Calculated properties

chromic anhydride (Ama2) / GGA-PBE / conventional cell volume (Z = 4): 297.1 Å³
Ca2Ir2GaSi (P4mm) / OFR2 / conventional cell volume: 120.0 Å³ / number of atoms in the cell: 6
A15 triniobium germanide / BLYP / conventional cell volume: 143.7 Å³ / number of atoms in the cell: 8
VMnIn2 (P4/mmm) / r²SCAN / conventional cell volume (Z = 1): 74.08 Å³